DFT results

r²SCAN run on trigonal BaMnRhO6 (space group P312, trigonal) finished: convex hull distance ΔE_hull = 92 meV/atom, cohesive energy of the solid = 4.78 eV/atom, density = 5.07 g/cm³
r2SCAN+U+rVV10 run on TlCdFe2I8 (space group P1) finished: convex hull distance ΔE_hull = 94 meV/atom, density = 5.02 g/cm³, spin-orbit-corrected formation energy per atom = -0.401 eV/atom
r2SCAN+U run on Li4CoFeO6 (space group P1) finished: convex hull distance ΔE_hull = 17 meV/atom, density = 3.99 g/cm³
r²SCAN run on orthorhombic Ba2CaOsN4 (space group Pmmn, orthorhombic) finished: convex hull distance ΔE_hull = 49 meV/atom, cohesive energy of the solid = 4.87 eV/atom, density = 6.12 g/cm³, spin-orbit-corrected formation energy per atom = -0.697 eV/atom
r2SCAN+U run on monoclinic Na2Ni2CoO6 (space group C2/m, monoclinic) finished: convex hull distance ΔE_hull = 24 meV/atom, density = 4.61 g/cm³
r²SCAN run on Rb3Ac3PuO8 (space group R-3m) finished: convex hull distance ΔE_hull = 36 meV/atom, cohesive energy of the solid = 5.47 eV/atom, density = 6.62 g/cm³, spin-orbit-corrected formation energy per atom = -2.891 eV/atom
r2SCAN+rVV10 run on monoclinic Tl2Hg2PtBr8 (space group C2/m, monoclinic) finished: convex hull distance ΔE_hull = 16 meV/atom, cohesive energy of the solid = 2.49 eV/atom, density = 6.99 g/cm³, spin-orbit-corrected formation energy per atom = -0.591 eV/atom
r²SCAN run on Ag2ZrF7 (space group C2/c) finished: convex hull distance ΔE_hull = 16 meV/atom, cohesive energy of the solid = 4.42 eV/atom, density = 6.08 g/cm³
r²SCAN run on AlF3 (space group P4/nmm) finished: convex hull distance ΔE_hull = 23 meV/atom, cohesive energy of the solid = 5.40 eV/atom, density = 2.98 g/cm³ [measured: AlF3 (R-3c): cohesive energy = 2067.5 kJ/mol, or 5.3571 eV per atom (298 K, standard enthalpy of atomisation); AlF3 (trigonal, R-3c): density = 3.1 g/cm³]
r2SCAN+rVV10 run on triclinic C26H22N4O2 (space group P-1, triclinic) finished: convex hull distance ΔE_hull = 203 meV/atom, cohesive energy of the solid = 5.19 eV/atom, density = 1.41 g/cm³
r²SCAN run on tetragonal Cs4KAg3F12 (space group I4/mmm, tetragonal) finished: convex hull distance ΔE_hull = 4 meV/atom, cohesive energy of the solid = 3.36 eV/atom, density = 5.03 g/cm³
r2SCAN+rVV10 run on C20H22CuO4 (space group P-1) finished: convex hull distance ΔE_hull = 183 meV/atom, cohesive energy of the solid = 4.89 eV/atom, density = 1.57 g/cm³
r2SCAN+U run on trigonal PaPuMoO6 (space group P-31c, trigonal) finished: convex hull distance ΔE_hull = 144 meV/atom, density = 8.57 g/cm³
r2SCAN+rVV10 run on monoclinic C4H10Cl2N6O4Zn (space group P2_1/c, monoclinic) finished: convex hull distance ΔE_hull = 22 meV/atom, cohesive energy of the solid = 4.38 eV/atom, density = 2.12 g/cm³
r2SCAN+rVV10 run on orthorhombic CsBeScTe3 (space group Cmcm, orthorhombic) finished: convex hull distance ΔE_hull = 0.0 meV/atom, cohesive energy of the solid = 3.89 eV/atom, density = 4.89 g/cm³, spin-orbit-corrected formation energy per atom = -1.146 eV/atom
r2SCAN+rVV10 run on monoclinic C15H22O2 (space group P2_1, monoclinic) finished: convex hull distance ΔE_hull = 118 meV/atom, cohesive energy of the solid = 4.62 eV/atom, density = 1.25 g/cm³
r²SCAN run on orthorhombic Ca3MoN4 (space group Pnma, orthorhombic) finished: convex hull distance ΔE_hull = 68 meV/atom, cohesive energy of the solid = 5.02 eV/atom, density = 3.93 g/cm³
r²SCAN run on rhombohedral ZnP2N4 (space group R-3, rhombohedral) finished: convex hull distance ΔE_hull = 0.0 meV/atom, cohesive energy of the solid = 4.48 eV/atom, density = 4.12 g/cm³
r2SCAN+rVV10 run on monoclinic K3PaU2As6 (space group C2/m, monoclinic) finished: convex hull distance ΔE_hull = 26 meV/atom, cohesive energy of the solid = 4.22 eV/atom, density = 6.01 g/cm³, spin-orbit-corrected formation energy per atom = -0.906 eV/atom
r2SCAN+rVV10 run on Cs3Pb2PaS6 (space group C2/m) finished: convex hull distance ΔE_hull = 0.0 meV/atom, cohesive energy of the solid = 4.24 eV/atom, density = 5.53 g/cm³, spin-orbit-corrected formation energy per atom = -1.382 eV/atom
r2SCAN+rVV10 run on monoclinic CsLiMg2Cl6 (space group C2/c, monoclinic) finished: convex hull distance ΔE_hull = 126 meV/atom, cohesive energy of the solid = 3.53 eV/atom, density = 2.18 g/cm³
r2SCAN+rVV10 run on monoclinic CsYGeS4 (space group P2_1/m, monoclinic) finished: convex hull distance ΔE_hull = 10 meV/atom, cohesive energy of the solid = 4.57 eV/atom, density = 3.71 g/cm³
r2SCAN+U run on monoclinic CaMnF6 (space group C2/m, monoclinic) finished: convex hull distance ΔE_hull = 6 meV/atom, density = 2.86 g/cm³ [measured: CaMnF6 (LiSbF6 type, R-3): density = 3.07 g/cm³ (powder, X-ray density)]
r2SCAN+rVV10 run on monoclinic K3CePu2S6 (space group C2/m, monoclinic) finished: convex hull distance ΔE_hull = 0.0 meV/atom, cohesive energy of the solid = 4.78 eV/atom, density = 4.77 g/cm³, spin-orbit-corrected formation energy per atom = -2.018 eV/atom
r2SCAN+U+rVV10 run on CdI2-type cobalt dioxide finished: convex hull distance ΔE_hull = 201 meV/atom, density = 5.11 g/cm³
r2SCAN+rVV10 run on triclinic C13H24ClNO (space group P-1, triclinic) finished: convex hull distance ΔE_hull = 109 meV/atom, cohesive energy of the solid = 4.35 eV/atom, density = 1.24 g/cm³
r2SCAN+rVV10 run on rhombohedral Ba2SeBr2 (space group R-3m, rhombohedral) finished: convex hull distance ΔE_hull = 98 meV/atom, cohesive energy of the solid = 4.42 eV/atom, density = 4.37 g/cm³
r2SCAN+rVV10 run on tetragonal BaU2Te5 (space group I4/mcm, tetragonal) finished: convex hull distance ΔE_hull = 19 meV/atom, cohesive energy of the solid = 4.63 eV/atom, density = 7.97 g/cm³, spin-orbit-corrected formation energy per atom = -1.290 eV/atom
r2SCAN+U run on monoclinic CaBiMnO5 (space group P2_1/c, monoclinic) finished: convex hull distance ΔE_hull = 112 meV/atom, density = 5.07 g/cm³, spin-orbit-corrected formation energy per atom = -1.893 eV/atom
r2SCAN+rVV10 run on monoclinic Cs2NiCrSe4 (space group C2/c, monoclinic) finished: convex hull distance ΔE_hull = 61 meV/atom, cohesive energy of the solid = 3.53 eV/atom, density = 4.74 g/cm³
r2SCAN+rVV10 run on orthorhombic Na5BaCl7 (space group Cmcm, orthorhombic) finished: convex hull distance ΔE_hull = 25 meV/atom, cohesive energy of the solid = 3.64 eV/atom, density = 2.70 g/cm³
r2SCAN+U run on rhombohedral FrNpBr6 (space group R-3m, rhombohedral) finished: convex hull distance ΔE_hull = 68 meV/atom, density = 4.88 g/cm³